* PdRuGe2Si2 in R-3m: PBEsol unit cell volume (hexagonal axes) 292.3 Å³, number of formula units Z 3, volume per atom 16.24 Å³
* MnTiSe8 in P422: r2SCAN unit cell volume (Z = 1) 215.2 Å³
* xenotime YPO4 in I41/amd: LDA unit cell volume 276.7 Å³, number of atoms in the cell 24
* Ga2InN3 in P63mc: r2SCAN+D3(BJ)-ATM unit cell volume (12 atoms) 151.8 Å³, volume per atom 12.65 Å³
* Ga5PBi3Sb in Imm2: LDA unit cell volume (20 atoms) 551.8 Å³, volume per atom 27.59 Å³
* Pb3Zr5P in P63/mcm: r2SCAN unit cell volume 395.1 Å³, number of formula units Z 2
* In7Ge3 in I4/mmm: r2SCAN unit cell volume 508.6 Å³, number of atoms in the cell 20
* ZnNi2Y2 in Immm: PBEsol unit cell volume (Z = 2) 177.3 Å³
* La4CuP4O in C2/m: r2SCAN+rVV10 unit cell volume (40 atoms) 927.6 Å³
* YSc4N5 in R-3m: PBE unit cell volume (hexagonal axes) 364.7 Å³, number of atoms in the cell 30
* LiRh2Zr in P4/mmm: PBEsol unit cell volume 58.60 Å³, number of atoms in the cell 4, volume per atom 14.65 Å³
* CuNi4Pt3 in I4/mmm: PBEsol unit cell volume (16 atoms) 198.3 Å³, volume per atom 12.39 Å³
* V2KF6 in Fm-3m: r2SCAN unit cell volume (36 atoms) 507.6 Å³, volume per atom 14.10 Å³
* MoZrN2 in P-6m2: PET-OMAD-S (machine-learned potential) unit cell volume (Z = 1) 50.18 Å³, volume per atom 12.55 Å³
* Bi2Nb3TaP2 in Pmm2: PET-OMAD-S (machine-learned potential) unit cell volume 152.2 Å³, number of formula units Z 1
* Cs2TeS4 in C2/m: r2SCAN+rVV10 unit cell volume 448.8 Å³, number of formula units Z 2